Na$_{2}$VWO$_{6}$ (Pnn2) by PBE+U -> unit cell volume (20 atoms) 247.0 Å³
KBa (P-6m2) by DFT (PBE) -> unit cell volume (Z = 1) 137.5 Å³
Pt$_{2}$Te$_{3}$ (R-3m) by r²SCAN+rVV10 -> unit cell volume (hexagonal axes) 722.4 Å³, number of atoms in the cell 30
zinc-blende InP (F-43m) by DFT (PBEsol) -> unit cell volume 203.2 Å³, number of atoms in the cell 8
InSiGeNbO8 (I-4m2) by DFT (PBEsol) -> unit cell volume (24 atoms) 263.8 Å³
NaNCO (R3m) by DFT (PBE) -> unit cell volume (hexagonal axes) 178.3 Å³, number of atoms in the cell 12, volume per atom 14.86 Å³
ScZr4Ru5 (P4/mmm) by DFT (PBEsol) -> unit cell volume (10 atoms) 167.1 Å³
BaSn$_{5}$ (P6/mmm) by vdW-DF2 -> unit cell volume 209.1 Å³, number of formula units Z 1, volume per atom 34.85 Å³